HSE06 hybrid DFT run on CdZn3O4 (Pmn21), Li on Zn's site, site 4b at 0.25 0.34 0.5 finished: acceptor ionization energy (0/-1) = 0.14 eV, transition level ε(0/-1) measured down from the CBM = 1.85 eV
r2SCAN meta-GGA run on h-boron nitride, H_i–C_N (remark: C_N–H_i(-2) is lower with its parts further apart) finished: transition level ε(0/-2) measured from the VBM = 4.31 eV
HSE06 hybrid DFT run on antipolar orthorhombic hafnia, C_O, Wyck. 8c, x/a = 0.13, y/b = 0.71, z/c = 0.37 finished: transition level ε(+4/+3) measured from the VBM = 2.33 eV, transition level ε(+4/+3) measured down from the CBM = 3.64 eV, transition level ε(+3/+2) measured from the VBM = 2.94 eV, transition level ε(+3/+2) measured down from the CBM = 3.03 eV, transition level ε(+2/+1) measured from the VBM = 3.04 eV, transition level ε(+2/+1) measured down from the CBM = 2.93 eV
r2SCAN+rVV10 with HSE06 band edges run on tetragonal Ga2TeSe2 (I41md, tetragonal), F_Te finished: transition level ε(+1/0) measured from the VBM = 1.09 eV, donor ionization energy (+1/0) = 1.44 eV, acceptor ionization energy (0/-1) = 1.31 eV, transition level ε(0/-1) measured down from the CBM = 1.22 eV
PBE0 run on beta-gallium(III) oxide, S_O–Al_Ga (remark: the host may rearrange around Al_Ga–S_O(+4)) finished: transition level ε(+4/+2) measured from the VBM = 1.63 eV
DD-RSH-CAM run on cubic RhSbSe (P213, cubic), Br_Se (remark: further charges may be stable) finished: transition level ε(+1/0) measured from the VBM = 0.96 eV, donor ionization energy (+1/0) = 0.05 eV
HSE06 hybrid DFT run on hexagonal lanthana, V_La–F_O (remark: the host may rearrange around F_O–v_La(+1); the host may rearrange around F_O–v_La(0); F_O–v_La can rearrange into a lower defect) finished: transition level ε(+1/0) measured from the VBM = 0.97 eV, donor ionization energy (+1/0) = 4.34 eV
HSE06 hybrid DFT run on Hf3ZrO8 (P-1), interstitial H finished: transition level ε(+1/-1) measured from the VBM = 3.97 eV, transition level ε(+1/-1) measured down from the CBM = 1.54 eV
DD-RSH-CAM run on orthorhombic bismuth titanate (Aea2, orthorhombic), V_O, Wyckoff 8b, (x, y, z) = (0.06, 0.18, 0.44) (remark: further charges may be stable; By its imaginary polar vibration the perfect crystal would distort at 0 K, and these numbers are for the undistorted form) finished: transition level ε(+2/0) measured from the VBM = 3.35 eV, transition level ε(+2/0) measured down from the CBM = 1.05 eV
HSE06 hybrid DFT run on 2H-aluminum nitride, H_i–V_Al finished: transition level ε(+1/0) measured from the VBM = 1.04 eV, donor ionization energy (+1/0) = 4.56 eV, acceptor ionization energy (0/-1) = 1.89 eV, transition level ε(0/-1) measured down from the CBM = 3.71 eV, transition level ε(-1/-2) measured from the VBM = 2.30 eV, transition level ε(-1/-2) measured down from the CBM = 3.30 eV
HSE06 hybrid DFT run on monoclinic CaAlSiO4F (C2/c, monoclinic), O_F (remark: further charges may be stable) finished: acceptor ionization energy (0/-1) = 1.78 eV, transition level ε(0/-1) measured down from the CBM = 5.49 eV
r2SCAN with HSE06 band edges run on monoclinic Ca4Al2Si2O11 (C2, monoclinic), V_O, Wyck. 4c, x/a = 0.22, y/b = 0.23, z/c = 0.99 (remark: further charges may be stable) finished: transition level ε(+2/+1) measured from the VBM = 3.67 eV, transition level ε(+2/+1) measured down from the CBM = 2.90 eV, transition level ε(+1/0) measured from the VBM = 4.25 eV, donor ionization energy (+1/0) = 2.32 eV
r2SCAN with HSE06 band edges run on Ca3Al2Si3O12 garnet, V_O finished: transition level ε(+2/+1) measured from the VBM = 3.32 eV, transition level ε(+2/+1) measured down from the CBM = 3.74 eV, transition level ε(+1/0) measured from the VBM = 3.58 eV, donor ionization energy (+1/0) = 3.49 eV, acceptor ionization energy (0/-1) = 6.80 eV, transition level ε(0/-1) measured down from the CBM = 0.26 eV
r2SCAN with HSE06 band edges run on rhombohedral aluminium fluoride, S_F (remark: further charges may be stable) finished: transition level ε(+1/0) measured from the VBM = 3.67 eV, donor ionization energy (+1/0) = 6.84 eV
r2SCAN with HSE06 band edges run on trigonal cesium scandium molybdate (P-3m1, trigonal), Zr_Sc (remark: further charges may be stable) finished: transition level ε(+1/0) measured from the VBM = 3.94 eV, donor ionization energy (+1/0) = 1.27 eV
HSE06 hybrid DFT run on Bi3SbO7 (P-1), Cl on O's site, site 2i at 0.47 0.38 0.18 finished: transition level ε(+1/-1) measured from the VBM = 2.63 eV, transition level ε(+1/-1) measured down from the CBM = 0.90 eV